Crystal & Symmetry & Theory & Remark & Mixing energy relative to AlP and AlSb in the F4̄3m structure [meV per atom] \\
\hline
Al₄Sb₃P & P4̄3m & DFT (PBE) & doubtful: it includes the strain energy of another functional's geometry & 50.19 \\